Compound  Space group  System  Theory  Result
RhAgP2O8  C2/m, no. 12  +1% biaxial strain parallel to (001)  MACE-MPA-0 (machine-learned potential)  total energy per atom referenced to zero strain 1.115 meV/atom; mean in-plane stress (negative in compression) 1.359 GPa
Ta6W5Mn  Immm, no. 71  -  r2SCAN  net magnetic moment μ 0.00 μ_B/atom
La2Fe3Co  R-3m, no. 166  -  r2SCAN  B0 82 GPa
Ba2Pd4AuGe3  P-4m2, no. 115  -  r2SCAN  second-order elastic constant C11 117 GPa; second-order elastic constant C12 57.7 GPa; second-order elastic constant C13 81.6 GPa; second-order elastic constant C33 111 GPa; second-order elastic constant C44 25.9 GPa; second-order elastic constant C66 11.2 GPa